[PET-MAD-S 1.6 (machine-learned potential)] hexagonal Mg-Y-Cu compound Mg3YCu3 [P6_3/m]: cell volume V = 260.3 Å³, number of formula units Z = 2
[DFT (PBEsol)] rhombohedral BaSr3O3 (barium strontium oxide) [R3m]: unit cell volume (hexagonal axes) = 564.2 Å³, number of atoms in the cell = 21